Computed values

Compound & Symmetry & Method & Result \\
\hline
MgZnCrO4 & P4322 & PBE+U & cell volume 306.0 Å³; number of formula units Z 4; volume per atom 10.93 Å³ \\
InAlO3 & Imma & vdW-DF & cell volume 213.3 Å³; number of atoms in the cell 20 \\
Cu6InAl & P-6m2 & PET-OMAD-S (machine-learned potential) & cell volume (8 atoms) 102.7 Å³; volume per atom 12.84 Å³ \\
Nb8Si11As5 & Amm2 & r2SCAN meta-GGA & cell volume (48 atoms) 760.3 Å³ \\
alpha-Ga2O3 & R-3c & r2SCAN meta-GGA & cell volume (hexagonal axes, Z = 6) 289.2 Å³ \\
AuMgBi & P3m1 & PET-OMat-S (machine-learned potential) & cell volume 73.53 Å³; number of formula units Z 1 \\
Ta4SeS11 & Pm & rev-vdW-DF2 & cell volume (16 atoms) 302.0 Å³ \\
KC3O3 & Fddd & r2SCAN meta-GGA & cell volume 1596 Å³; number of atoms in the cell 112 \\
Cu16Zn7InSn8PTe7Se24 & Cm & HSEsol & cell volume 3067 Å³; number of formula units Z 2 \\
Ba4Al3InSn4H4 & P3m1 & r2SCAN meta-GGA & cell volume 400.9 Å³; number of formula units Z 1 \\
TiV2Si2C5 & P3m1 & r²SCAN+SOC & cell volume (Z = 1) 112.8 Å³ \\
TaNb3CN3 & P4mm & vdW-DF3-opt2 & cell volume 86.40 Å³; number of formula units Z 1 \\
Bi2O3 & Fdd2 & PET-OMAD-S (machine-learned potential) & cell volume (40 atoms) 946.8 Å³; volume per atom 23.67 Å³ \\
CdNbCu4 & F-43m & r²SCAN-L & cell volume (24 atoms) 336.2 Å³ \\
Ba2SeH2 & P-3m1 & BLYP & cell volume 145.2 Å³; number of atoms in the cell 5; volume per atom 29.05 Å³ \\
Nb2AuAl & P4/mmm & r2SCAN meta-GGA & cell volume 67.64 Å³; number of atoms in the cell 4 \\
MgCd3S4 & R3m & r2SCAN meta-GGA & cell volume (hexagonal axes) 593.4 Å³; number of formula units Z 3; volume per atom 24.72 Å³ \\
Sm2Zn6Ge3 & P-62m & r2SCAN meta-GGA & cell volume (Z = 1) 200.3 Å³ \\
Ga4Al2Sb5As & C222 & HISS & cell volume (24 atoms) 534.0 Å³ \\
V3FeO6 & R3 & PET-OMat-S (machine-learned potential) & cell volume (hexagonal axes) 319.7 Å³; number of atoms in the cell 30 \\
2H-CuScO2 & P63/mmc & DFT (PBEsol) & cell volume 100.2 Å³; number of formula units Z 2; volume per atom 12.52 Å³ \\
BaIrO3 & P63mc & MACE-MPA-0 (machine-learned potential) & cell volume 151.9 Å³; number of atoms in the cell 10; volume per atom 15.19 Å³ \\
ScBAlN3 & P3m1 & DFT-LDA & cell volume 48.31 Å³; number of formula units Z 1 \\
Co2AuCu3Sn6 & P312 & DFT (PBEsol) & cell volume 219.2 Å³; number of formula units Z 1 \\
MgAl3 & P63/mmc & MEAM (force field) & cell volume 145.9 Å³; number of atoms in the cell 8; volume per atom 18.23 Å³ \\
In2SeS2 & P-3m1 & r2SCAN meta-GGA & cell volume (10 atoms) 264.3 Å³; volume per atom 26.43 Å³ \\
Sr2CoGaO5 & Fmmm & PBE+U & cell volume (Z = 8) 997.2 Å³ \\
Zr2RhNi6 & C2/m & r2SCAN meta-GGA & cell volume 237.2 Å³; number of formula units Z 2 \\
ZnHg2SSe2 & Cmc21 & Stillinger-Weber (force field) & cell volume (24 atoms) 604.7 Å³ \\
NiHPO4·4H2O & P1 & r²SCAN+U+rVV10 & cell volume (19 atoms) 135.3 Å³ \\
Au9Sn & C2/m & r2SCAN meta-GGA & cell volume (Z = 2) 361.8 Å³; volume per atom 18.09 Å³ \\
Mg3Zn5Se8 & Pm & MACE-MPA-0 (machine-learned potential) & cell volume (16 atoms) 401.1 Å³; volume per atom 25.07 Å³ \\